Computed values

Formula & Symmetry & Method & Result \\
\hline
orthorhombic AlAs$_{2}$GaIn$_{2}$P$_{2}$ & Ima2 & PET-OMat-S (machine-learned potential) & unit cell volume (32 atoms) 799.8 Å³ \\
PbLaN & P4/nmm & optB88-vdW & conventional cell volume (6 atoms) 157.6 Å³; volume per atom 26.27 Å³ \\
trigonal tungsten sulfide selenide & P$\bar{3}$m1 & r²SCAN+D4 & volume of the conventional unit cell (12 atoms) 233.6 Å³ \\
trigonal Ga$_{2}$MgNi$_{2}$Y & P$\bar{3}$m1 & DFT-HSE06 & cell volume 100.6 Å³; number of formula units Z 1 \\
WMo5N3 & P3m1 & MACE-MPA-0 (machine-learned potential) & cell volume V (9 atoms) 106.9 Å³ \\
tetragonal Hg$_{6}$S$_{7}$Zn & I$\bar{4}$m2 & DFT (LDA) & cell volume (Z = 2) 668.1 Å³ \\
orthorhombic AsBiFe$_{4}$ & Imma & DFT-PBEsol & volume of the unit cell 359.8 Å³; number of formula units Z 4 \\
rhombohedral nickel monotelluride & R3m & PET-OMat-S (machine-learned potential) & volume of the conventional unit cell (hexagonal axes, Z = 9) 348.2 Å³ \\
rhombohedral ClLiMgSe & R3m & DFT-PBEsol & unit cell volume (hexagonal axes, 12 atoms) 288.7 Å³ \\
TiZrS2Se2 & P3m1 & optB86b-vdW & unit-cell volume 132.1 Å³; number of formula units Z 1 \\
SrCuTeF & P4/nmm & SevenNet-0 (machine-learned potential) & cell volume V 169.8 Å³; number of atoms in the cell 8; volume per atom 21.23 Å³ \\
monoclinic O$_{9}$Ti$_{8}$ & C2/m & DFT-r2SCAN & unit cell volume (Z = 2) 338.3 Å³ \\